DFT results

Al2 Be1 Se4 [I-4, #82]; r²SCAN; in-plane electron effective mass m*_ab 0.32 m0; c-axis electron effective mass 0.79 m0
NbMoPt6 [P-6m2]; PBEsol; formation enthalpy -0.47 eV/atom